Pt7Te in Fm-3m
functional: vdW-DF3-opt1
unit-cell volume (Z = 4): 514.7 Å³

VMo2NbO8 in P2/m
functional: r²SCAN
unit-cell volume: 130.2 Å³
number of formula units Z: 1

MgHfN2 in I-42d
functional: PET-OMat-S (machine-learned potential)
volume of the unit cell: 228.4 Å³
number of formula units Z: 4

Al5N3O3 in Pmm2
functional: r²SCAN+D3(BJ)
unit cell volume (Z = 1): 122.7 Å³

Na2LiAs in P63/mmc
functional: r²SCAN
conventional cell volume (8 atoms): 171.8 Å³
volume per atom: 21.48 Å³

La2Cu2GeSi in P4mm
functional: PET-MAD-S 1.6 (machine-learned potential)
conventional cell volume: 129.1 Å³
number of atoms in the cell: 6
volume per atom: 21.52 Å³

SrVO2 in C2/m
functional: PBEsol
volume of the conventional unit cell (8 atoms): 97.74 Å³

cubic BaSnO3 in Pm-3m
functional: revPBE
unit cell volume (5 atoms): 75.73 Å³
volume per atom: 15.15 Å³

Cs2NaRhF6 in Fm-3m
functional: r²SCAN
volume of the unit cell (Z = 4): 664.7 Å³

HfS2 in P63mc
functional: PET-OMAD-S+D3(BJ) (machine-learned potential)
unit cell volume: 123.3 Å³
number of atoms in the cell: 6
volume per atom: 20.55 Å³

K2Se3 in Cmc21
functional: PBE+D3(BJ)
volume of the conventional unit cell: 592.2 Å³
number of formula units Z: 4

KAg4I5 in P3m1
functional: HSEsol
volume of the unit cell: 359.8 Å³
number of atoms in the cell: 10
volume per atom: 35.98 Å³

Ta5W in P4/mmm
functional: r²SCAN
unit cell volume (6 atoms): 105.8 Å³

AlB3N3P in P-6m2
functional: LDA
volume of the conventional unit cell (8 atoms): 104.8 Å³

C6H10CuN2O6S in P-1
functional: r²SCAN+rVV10
volume of the unit cell: 512.7 Å³
number of formula units Z: 2

HfSnO4 in Cmmm
functional: HSE06+D3
cell volume: 145.6 Å³
number of formula units Z: 2

Y6HgIn5 in Cmmm
functional: PBEsol
volume of the unit cell: 608.2 Å³
number of atoms in the cell: 24

Ca4Ta2O9 in P-3c1
functional: r²SCAN
cell volume V (30 atoms): 403.5 Å³

ReCo2Pd2 in I4/mmm
functional: r²SCAN
volume of the conventional unit cell (Z = 2): 134.2 Å³

Zr3S5Te in P31m
functional: PET-MAD-S 1.6+D3(BJ) (machine-learned potential)
cell volume: 219.3 Å³
number of atoms in the cell: 9

Ba2In3GaO8 in P3
functional: r²SCAN
conventional cell volume (14 atoms): 257.7 Å³
volume per atom: 18.41 Å³

Ti in Fm-3m
functional: PBEsol
unit cell volume (4 atoms): 66.63 Å³
volume per atom: 16.66 Å³

CsCl-type AlPd
functional: PBE
unit cell volume (2 atoms): 29.04 Å³

CaHg2Bi2 in P-3m1
functional: PET-OMAD-S (machine-learned potential)
cell volume V (5 atoms): 147.4 Å³
volume per atom: 29.49 Å³

HfRh2Zn in Immm
functional: PET-MAD-S 1.6 (machine-learned potential)
conventional cell volume: 119.3 Å³
number of formula units Z: 2

Ca2PdPtGa4Sn2 in Amm2
functional: r²SCAN
unit-cell volume: 424.0 Å³
number of formula units Z: 2

CaMnF6 in R-3
functional: r²SCAN
volume of the unit cell (hexagonal axes): 331.9 Å³
number of atoms in the cell: 24

InZn2 in R-3m
functional: HSE06
volume of the unit cell (hexagonal axes): 192.7 Å³
number of atoms in the cell: 9

Ag4SbBi in F-43m
functional: WC
unit-cell volume (Z = 4): 492.9 Å³

Nb2Ti3Mo4 in P-3m1
functional: vdW-DF-cx
cell volume: 144.3 Å³
number of atoms in the cell: 9

Hf3Ru2Pt in P4/mmm
functional: PBEsol
conventional cell volume: 101.9 Å³
number of formula units Z: 1

Mg4Pd3Cd in R-3m
functional: PBEsol
unit cell volume (hexagonal axes): 397.8 Å³
number of formula units Z: 3
volume per atom: 16.57 Å³